| crystal | space group | theory | result |
|---|---|---|---|
| Ca₃Sn₂Ge₃ | Cmcm, orthorhombic | r2SCAN+rVV10 | density 4.71 g/cm³; energy above competing phases 86 meV/atom; cohesive energy 3.75 eV/atom; states at Fermi level 0.47 per eV per atom |
| K2TaO3(OH) | Cm | r²SCAN | volume 13.3 Å³/atom |